{"compound": "FePtPdNi", "space_group": "Pmmm, #47", "method": "PBEsol", "magnetic moment [μB per formula unit]": 4.65}
{"compound": "RaBaWO5", "space_group": "Pnma", "method": "r2SCAN", "magnetic moment [μB per formula unit]": 0.00}